First-principles data

r²SCAN+rVV10 predicts that K4S4Zr in P42/nmc, #137 has a unit-cell volume of 553.5 Å³ and a number of formula units Z of 2.

r²SCAN gives AlAsSi2 in I-42d, #122 a unit-cell volume (Z = 4) of 356.2 Å³.

r²SCAN predicts that PdAs3 in Im-3 has a unit-cell volume of 657.3 Å³ and a number of atoms in the cell of 32.

PET-MAD-S 1.6 (machine-learned potential) gives Co3Ir2Si5 in C2/m, #12 a unit-cell volume of 238.2 Å³ and a number of formula units Z of 2.

r²SCAN gives TaVC2 in P-3m1 a unit-cell volume of 42.30 Å³, a number of formula units Z of 1 and a volume per atom of 10.57 Å³.

PBE predicts that Cu2IrNi in P3m1, #156 has a unit-cell volume (8 atoms) of 101.4 Å³ and a volume per atom of 12.67 Å³.

PBEsol gives Au2In4Pd in R-3m, #166 a unit-cell volume (hexagonal axes, 21 atoms) of 459.9 Å³.

rMS-RPBEl predicts that FeNiPt2 in P4/mmm, #123 has a unit-cell volume of 53.43 Å³, a number of atoms in the cell of 4 and a volume per atom of 13.36 Å³.

PET-MAD-S 1.6 (machine-learned potential) gives ordered In0.5Ga0.5N in Ima2, #46 a unit-cell volume of 429.2 Å³ and a number of atoms in the cell of 32.

PBEsol gives HfO8SiTi2 in Pmmm, #47 a unit-cell volume of 124.1 Å³ and a number of atoms in the cell of 12.

LDA predicts that InO7ScSi2 in C2, #5 has a unit-cell volume of 252.0 Å³ and a number of formula units Z of 2.

r²SCAN gives Al2GaIn3P6 in Pmm2, #25 a unit-cell volume of 274.8 Å³ and a number of formula units Z of 1.

LDA gives In4Sb3As in P-43m a unit-cell volume of 257.3 Å³ and a number of atoms in the cell of 8.

PET-OMAD-S+D3(BJ) (machine-learned potential) predicts that zinc-blende boron antimonide has a unit-cell volume (Z = 4) of 138.6 Å³ and a volume per atom of 17.32 Å³.

PBE gives GeN8Si3Sn2 in Pm, #6 a unit-cell volume of 179.5 Å³, a number of formula units Z of 1 and a volume per atom of 12.82 Å³.

r²SCAN predicts that MgRh2U in Fm-3m, #225 has a unit-cell volume (16 atoms) of 283.5 Å³.